DFT results

formula  symmetry  system  functional  isomer shift against CaSnO3 or SnO2 (Sn) [mm/s]  quadrupole splitting (Sn) [mm/s]  field gradient Vzz (Sn) [×10²¹ V/m²]  field gradient's asymmetry (Sn)
LaSnSe  P4/nmm  Sn-119 Moessbauer spectrometry  r²SCAN+rVV10  2.15  1.77  -21.4  0.00
Mn2Rh3Sn  Cmmm  Sn-119 Moessbauer spectrometry  r²SCAN  1.29  0.24  2.55  0.98
Zn2SnTa2O8  C2/c  Sn-119 Moessbauer spectrometry  r²SCAN  4.30  -0.16  1.96  0.16
SnCl4·2H2O  Pbcn  Sn-119 Moessbauer spectrometry  r²SCAN+rVV10  0.51  1.14  -13.7  0.14
ZrPd4Sn  Cmmm  Sn-119 Moessbauer spectrometry  r²SCAN  1.33  -0.34  4.00  0.35
PbCdSnBr6  P42nm  Sn-119 Moessbauer spectrometry  r²SCAN+rVV10  4.22  0.18  -2.14  0.16
SnBiP  C2/m  119Sn Mössbauer spectrum  r²SCAN+rVV10  2.70  0.56  -6.61  0.38
La2Au4ZnSn  P-3m1  Sn-119 Moessbauer spectrometry  r²SCAN  1.88  0.64  -7.73  0.00